With r2SCAN meta-GGA, we obtain for B4 Mo1 Ti2 (Pmm2, no. 25) a unit cell volume of 66.43 Å³ and a number of formula units Z of 1.
With DFT (PBEsol), we obtain for Cl6 Cu3 Rh1 (R3, no. 146) a cell volume (hexagonal axes) of 634.8 Å³, a number of atoms in the cell of 30 and a volume per atom of 21.16 Å³.
With PET-OMAD-S (machine-learned potential), we obtain for As4 Hg1 In4 Se1 (R3m, no. 160) a cell volume (hexagonal axes) of 851.9 Å³ and a number of atoms in the cell of 30.
Calculations on Ag2 Co1 Cu4 Rh1 (P4/nmm, no. 129) with DFT (PBEsol) yield a unit cell volume (Z = 2) of 206.8 Å³.